## vanadium oxide (V4O5) (I4/m), (001) surface plane
r2SCAN results
E_vac − E_VBM: 2.84 eV

## lead bismuth sulfide (Pb2Bi2S5), free-standing 2D crystal, two stacked monolayers, same orientation, sulfur above deeper-lying sulfur
TASK results
E_vac − E_VBM: 6.35 eV

## KBiTc2O6 (Pmn21), (100) surface
r2SCAN+rVV10 results
E_vac − E_VBM: 3.55 eV

## ZrAuIn (F-43m), (311) surface, ending in In over Zr, from the bulk band edges
HSE06 results
E_vac − E_VBM: 4.47 eV

## Mg2Ge2As3P(110) (C2), top layer a half-occupied layer of As, then Mg, from the bulk band edges
HSE06 results
E_vac − E_VBM: 5.02 eV

## C4H5LiO2(40-1) (C2/c), top layer H (out of H2C), then HC (out of H2C) and LiH2C2O, from the bulk band edges
r2SCAN+rVV10 results
E_vac − E_VBM: 6.34 eV

## praseodymium ruthenium oxide (Pr3RuO7) (Amm2), (100) surface plane, top layer Pr2O3, then 2 O, from the bulk band edges
r2SCAN results
remark: 4f levels left out
E_vac − E_VBM: 4.15 eV

## GaN5O14(100) (I-4)
r2SCAN+rVV10 results
E_vac − E_VBM: 8.25 eV

## SrLaCuTiO6 (P2/c), (001) surface
r2SCAN results
E_vac − E_VBM: 5.61 eV

## barium gadolinium iron oxide (BaGdFe2O5) (Pmma), (001) surface plane, top layer a half-occupied layer of Ba2O2, then Fe, from the bulk band edges
HSE06 results
E_vac − E_VBM: 2.17 eV

## hafnium zirconium oxide (HfZrO4) (I4_1md), (101) surface plane, top layer 2 O, then 2 O and Hf3Zr, from the bulk band edges
r2SCAN results
E_vac − E_VBM: 7.61 eV

## MgV4O10·4H2O(101) (P-1), top layer OH, then H, from the bulk band edges
r2SCAN+U results
E_vac − E_VBM: 5.76 eV